We ran r²SCAN on NaZn2InTe4 (space group I-42m) and found that its unit cell volume (Z = 2) is 527.5 Å³ and its volume per atom is 32.97 Å³.
We ran PET-MAD-S 1.6 (machine-learned potential) on tetragonal TiVC (space group I-42d) and found that its unit cell volume is 288.0 Å³ and its number of formula units Z is 8.
We ran GGA-PBEsol on tetragonal InAlAsSb (space group P-4m2) and found that its unit cell volume is 227.6 Å³ and its number of formula units Z is 2.
We ran r²SCAN on rhombohedral Ta3Mo3Co7 (space group R3m) and found that its unit cell volume (hexagonal axes, Z = 3) is 501.5 Å³ and its volume per atom is 12.86 Å³.
We ran r²SCAN on Al2PAs (space group P-4m2) and found that its unit cell volume (8 atoms) is 173.5 Å³.
We ran r²SCAN on monoclinic NaSiAsO5 (space group C2/c) and found that its unit cell volume (32 atoms) is 327.4 Å³.
We ran HSE on rhombohedral IrCu5Al (space group R3m) and found that its unit cell volume (hexagonal axes) is 268.9 Å³ and its number of atoms in the cell is 21.
When triclinic ordered AlTa0.5Nb0.5N2O (space group P1) is calculated with GGA-PBE, the unit cell volume (10 atoms) is 165.6 Å³ and the volume per atom is 16.56 Å³.
When trigonal K2PtSi2 (space group P-3m1) is calculated with GGA-PBE, the unit cell volume is 189.6 Å³ and the number of formula units Z is 1.
We ran MACE-MPA-0 (machine-learned potential) on cubic SrPbTiSnO6 (space group F-43m) and found that its unit cell volume is 525.2 Å³ and its number of atoms in the cell is 40.
When trigonal RbFeO6Cl (space group P312) is calculated with LDA+U, the unit cell volume is 115.8 Å³, the number of atoms in the cell is 9 and the volume per atom is 12.87 Å³.
When LiCuAlGaSe4 (space group Aem2) is calculated with PET-OMAD-S (machine-learned potential), the unit cell volume (32 atoms) is 701.5 Å³.